hexagonal ordered Mo0.5W0.5N2 (P-6m2, no. 187), superlattice with 2/2 periodicity | RPA@r2SCAN | enthalpy of formation -0.21 eV atom⁻¹
monoclinic Al2O3(100)/AgInSe2(101) | r2SCAN+rVV10 | work per unit area to separate the interface into two free surfaces 0.275 J/m2 | shortest distance across the interface 2.31 angstrom | potential step due to the interface dipole -0.419 eV
Na2SiO2(OH)2·4H2O (P-1), electrons | r2SCAN with spin–orbit coupling | thermoelectric power (TEP) at 900 K with doping of 1e+18 per cubic centimetre -552 μV K⁻¹ | thermoelectric power (TEP) at 900 K with doping of 1e+19 per cubic centimetre -355 μV K⁻¹ | thermoelectric power (TEP) at 900 K with doping of 1e+20 per cubic centimetre -170 μV K⁻¹
PtGe2 (platinum digermanide), thin film exposing the (110) face, approximately 11 Å thick, with Ir on the outermost Pt sites | r²SCAN | D(E) averaged from about 0.2 eV below to about 0.2 eV above EF 0.441 states/eV per atom